DFT results

At the Meep, on r2SCAN level, Dy2Sc [P63/mmc] shows a WGP extinction ratio at 365 nm of 23.3 dB and a pass-axis transmittance of the wire grid at 365 nm of 66 %. At the r2SCAN+rVV10 level, Rb3DyBi2S6 [C2/m] shows a V_zz at the Bi nucleus of -1.07 ×10²¹ V/m², an asymmetry parameter of the electric field gradient at Bi of 0.06, a Bi quadrupolar coupling magnitude of 10.9 MHz and a frequency of the uppermost Bi NQR line of 1.81 MHz. According to r2SCAN+U, Sr4ZnFe3O12 [Im-3m] has an electronic DOS at the Fermi energy of 0.28 per eV per atom. At the GW (G₀W₀@PBEsol) level, PbHgS2 [Pmc21] shows a calculated minimum vertical band gap of 1.979 eV. At the r2SCAN meta-GGA level, the V/c-BN(110) contact shows a γ_int of 2.31 J/m². According to r2SCAN+rVV10, C15H13ClN2S [P-1] has a C 2p orbital occupancy per atom of 2.8, a carbon 2p band centre (filled states only, valence band top at zero) of -5.22 eV, a H 1s orbital occupancy per atom of 0.7, a hydrogen 1s band centre (filled states only, valence band top at zero) of -5.94 eV, a N 2p orbital occupancy per atom of 3.3 and a nitrogen 2p band centre (filled states only, valence band top at zero) of -4.92 eV. At the HSE06 hybrid DFT level, C10H10BrF6N2P [P21/c] shows a calculated direct band gap of 4.87 eV and a calculated E_gap with SO coupling of 4.85 eV. According to r2SCAN meta-GGA, La2Cu3GaAl4 [P-4m2] has a formation enthalpy of -0.48 eV/atom. At the r2SCAN+U+rVV10 level, Cu2Ge3O8 [C2/m] shows a calculated direct band gap of 2.10 eV. At the r2SCAN meta-GGA level, ordered AuIn1.5Ga0.5 [P-4m2] shows a shear modulus G of 20.7 GPa, an elastic modulus (E) of 56.5 GPa, a Poisson's ratio (μ) of 0.37, a theoretical density of 9.90 g/cc, an incompressibility K of 72.0 GPa and a universal anisotropic index of 0.08. According to DFT-LDA, MgZr3N [Pmmm] has an atomic volume of 18.2 Å³/atom. At the r2SCAN meta-GGA level, Sc3TaPt12 [P4/mmm] shows a total DOS at the Fermi energy calculated with SOC of 0.47 per eV per atom and a cohesive energy including spin-orbit coupling of 6.10 eV/atom.